titanium tungsten boride (TiWB2) (space group Amm2, no. 38) | vdW-DF-cx | volume of the conventional unit cell: 81.53 Å³ | number of atoms in the cell: 8
Ti-Cu compound TiCu3 (space group P4/mmm, no. 123) | PET-OMat-S (machine-learned potential) | volume of the conventional unit cell: 53.05 Å³ | number of atoms in the cell: 4 | volume per atom: 13.26 Å³
LaCO (space group C2/m, no. 12) | DFT-PBEsol | volume of the conventional unit cell: 201.2 Å³ | number of atoms in the cell: 12
osmium vanadium sulfide (OsV2S6) (space group P6_3/mcm, no. 193) | r2SCAN+rVV10 | volume of the conventional unit cell (Z = 2): 313.2 Å³
MgPtZn (space group Amm2) | DFT-r2SCAN | volume of the conventional unit cell (12 atoms): 181.9 Å³
Fe-Sn compound Fe3Sn (space group P6_3/mmc, no. 194) | DFT-PBEsol | volume of the conventional unit cell: 105.5 Å³ | number of formula units Z: 2
gamma′-TaCo3 | rMS-RPBEl | volume of the conventional unit cell (4 atoms): 46.71 Å³
potassium plutonium oxide (K5PuO6) (space group C2/m, no. 12) | r2SCAN+U | volume of the conventional unit cell: 427.2 Å³ | number of formula units Z: 2 | volume per atom: 17.80 Å³
Pb4HfZrSn2O12 (space group Amm2, no. 38) | DFT-PBE | volume of the conventional unit cell: 583.3 Å³ | number of formula units Z: 2
ilmenite-type MnGeO3 (space group R-3) | DFT-PBEsol | volume of the conventional unit cell (hexagonal axes): 313.9 Å³ | number of atoms in the cell: 30
Sc3CS2 (space group Immm, no. 71) | DFT-r2SCAN | volume of the conventional unit cell: 193.1 Å³ | number of formula units Z: 2
sodium aluminum tantalum oxide (Na2AlTaO5) (space group Cc, no. 9) | DFT-r2SCAN | volume of the conventional unit cell: 431.3 Å³ | number of formula units Z: 4
MgPt2Zn3Si2 (space group P3m1) | DFT-r2SCAN | volume of the conventional unit cell: 123.2 Å³ | number of formula units Z: 1
cesium silver antimonide (Cs3Ag3Sb2) (space group R-3m, no. 166) | OFR2 | volume of the conventional unit cell (hexagonal axes, Z = 3): 863.7 Å³
aluminum rhodium zirconium oxide (AlRhZrO5) (space group P6_3mc, no. 186) | DFT-r2SCAN | volume of the conventional unit cell (Z = 2): 169.4 Å³
cadmium mercury zinc telluride (Cd2HgZnTe4) (space group R3m, no. 160) | Stillinger-Weber (force field) | volume of the conventional unit cell (hexagonal axes): 776.7 Å³ | number of atoms in the cell: 24
rock-salt yttrium arsenide | DFT (LDA) | volume of the conventional unit cell (8 atoms): 184.6 Å³ | volume per atom: 23.08 Å³
Ti-Co compound Ti5Co (space group P4/mmm, no. 123) | PET-OMat-S (machine-learned potential) | volume of the conventional unit cell: 94.92 Å³ | number of atoms in the cell: 6
pilsenite (Bi4Te3) (space group R-3m, no. 166) | r2SCAN+rVV10 | volume of the conventional unit cell (hexagonal axes): 727.4 Å³ | number of formula units Z: 3
GeSi3O8 (space group Pmmm, no. 47) | DFT-PBEsol | volume of the conventional unit cell: 98.91 Å³ | number of formula units Z: 1
AgHF2 (silver hydrogen fluoride) (space group R-3m, no. 166) | RPBE | volume of the conventional unit cell (hexagonal axes, Z = 3): 194.3 Å³
scandium indium nitride (Sc3InN4) (space group Cmmm, no. 65) | DFT-PBEsol | volume of the conventional unit cell: 183.9 Å³ | number of formula units Z: 2
brucite-type H2NiO2 | r2SCAN+rVV10 | volume of the conventional unit cell (5 atoms): 37.46 Å³ | volume per atom: 7.491 Å³
Ta2CuAl (space group Pmmm) | DFT-PBEsol | volume of the conventional unit cell (4 atoms): 61.89 Å³
titanium iridium germanide (TiIrGe) (space group P-6m2, no. 187) | DFT (LDA) | volume of the conventional unit cell (Z = 1): 43.53 Å³
WNi2Si2 (space group I4/mmm) | DFT-PBEsol | volume of the conventional unit cell: 122.0 Å³ | number of formula units Z: 2
cubic scandium mononitride | DFT-PBE | volume of the conventional unit cell (Z = 4): 92.22 Å³
rutile hafnium dioxide (space group P4_2/mnm, no. 136) | WC | volume of the conventional unit cell (6 atoms): 75.25 Å³
SiO2 (silicon dioxide) (space group C2, no. 5) | Vashishta (force field) | volume of the conventional unit cell: 411.7 Å³ | number of atoms in the cell: 24 | volume per atom: 17.15 Å³
TiNbC2 (space group P-6m2) | DFT (LDA) | volume of the conventional unit cell: 48.73 Å³ | number of formula units Z: 1
Be2Zn3S3Te2 (space group R3m, no. 160) | DFT-r2SCAN | volume of the conventional unit cell (hexagonal axes, Z = 3): 625.4 Å³
La6Cu3Ni (space group Amm2) | PET-OMAD-S (machine-learned potential) | volume of the conventional unit cell: 488.6 Å³ | number of formula units Z: 2